DFT results

We ran r2SCAN on an YCu5/AlGaN2 (0001) Schottky junction and found that its interface energy per unit area is 0.66 J m-2.

When a Sc3In/6H-SiC (000-1) Schottky junction is calculated with r2SCAN, the interface energy per unit area is 0.32 J m-2.

When a TiCr2/AlGaN2 (0001) Schottky junction is calculated with r2SCAN, the interface energy per unit area is -0.50 J m-2.

We ran r2SCAN on a TaB2/ZnS (001) Schottky junction and found that its interface energy per unit area is 0.86 J m-2.

When a Ni2Si/GaN (000-1) Schottky junction is calculated with r2SCAN, the interface energy per unit area is 2.12 J m-2.

When TiB2 on diamond(110) is calculated with r2SCAN, the interface energy per unit area is 3.90 J m-2.

When a Rh2Si/Si (100) Schottky junction, with Y segregation is calculated with r2SCAN, the interface energy per unit area is -0.06 J m-2.

We ran r2SCAN on an YZn/GaN (0001) Schottky junction and found that its interface energy per unit area is -0.22 J m-2.

When an IrGe/CdTe (001) Schottky junction is calculated with r2SCAN, the interface energy per unit area is 0.88 J m-2.

We ran r2SCAN on a NiSi/InP (110) Schottky junction and found that its interface energy per unit area is 0.96 J m-2.

We ran r2SCAN on an YAs/In2AsP (001) Schottky junction and found that its interface energy per unit area is 0.806 J m-2.

When a Zr5Si3/Si (100) Schottky junction, with Pt segregation is calculated with r2SCAN, the interface energy per unit area is 0.53 J m-2.

When a La3In/c-BN (110) Schottky junction is calculated with r2SCAN, the interface energy per unit area is 2.58 J m-2.

We ran r2SCAN on a NbIr3/SiGe (110) Schottky junction and found that its interface energy per unit area is 0.55 J m-2.

We ran r2SCAN on a Cr3Si/Si (100) Schottky junction, with P segregation and found that its interface energy per unit area is 1.69 J m-2.

We ran r2SCAN on an YPt2/F-terminated diamond (111) Schottky junction and found that its interface energy per unit area is -4.39 J m-2.

When a Ti2Ga/4H-SiC (000-1) Schottky junction is calculated with r2SCAN, the interface energy per unit area is 1.14 J m-2.

We ran r2SCAN on C49-TiSi2 on AlP(001) and found that its interface energy per unit area is 0.55 J m-2.

When a PdSn4/Ge (100) Schottky junction is calculated with r2SCAN, the interface energy per unit area is 0.65 J m-2.

We ran r2SCAN on an YZn12/4H-SiC (0001) Schottky junction and found that its interface energy per unit area is 1.93 J m-2.

When Mg3La on ZnO(0001) is calculated with r2SCAN, the interface energy per unit area is -7.73 J m-2.

When an YNi/Si (110) Schottky junction is calculated with r2SCAN, the interface energy per unit area is -1.57 J m-2.

When a PdTe/SiGe (100) Schottky junction is calculated with r2SCAN, the interface energy per unit area is 0.53 J m-2.

We ran r2SCAN on a Mo3Si/InAlP2 (001) Schottky junction and found that its interface energy per unit area is 1.15 J m-2.

We ran r2SCAN on a Gd/AlP (110) Schottky junction and found that its interface energy per unit area is -2.22 J m-2.

We ran r2SCAN on a K/α-Ga2O3 (0001) Schottky junction and found that its interface energy per unit area is -0.60 J m-2.

When Rh on ZnSe(001) is calculated with r2SCAN, the interface energy per unit area is 1.32 J m-2.

We ran r2SCAN on an ErS/AlGaN2 (10-10) Schottky junction and found that its interface energy per unit area is 0.70 J m-2.

When a PdCu/AlN (0001) Schottky junction is calculated with r2SCAN, the interface energy per unit area is 2.36 J m-2.

When a Ru/Ge (111) Schottky junction is calculated with r2SCAN, the interface energy per unit area is 0.877 J m-2.

When a ZrBi/ZnO (000-1) Schottky junction is calculated with r2SCAN, the interface energy per unit area is -2.94 J m-2.

When a Ru2Si/SiGe (100) Schottky junction is calculated with r2SCAN, the interface energy per unit area is 0.14 J m-2.